First-principles data

compound & space group & method & specific heat at 300 K [J/(g K)] \\
\hline
Gd3RuO7 & Cmc21 & r2SCAN & 0.323 \\
ZnSe (zinc(II) selenide) & - & r2SCAN & 0.330 \\
Gd5Ru2O12 & C2/m & r2SCAN & 0.323 \\
orthorhombic PbZrO$_3$ (lead zirconium oxide) & Pbam, no. 55 & r2SCAN & 0.304 \\
Sr$_2$MnGe$_2$O$_7$ melilite & - & r2SCAN+U & 0.487 \\
Al4CO4 & Cmc21 & r2SCAN & 0.776 \\
rhombohedral Sr$_3$ScRhO$_6$ & R$\bar{3}$c, no. 167 & r2SCAN & 0.450 \\
monoclinic AgZnGaS$_3$ & Cm, no. 8 & r2SCAN & 0.404 \\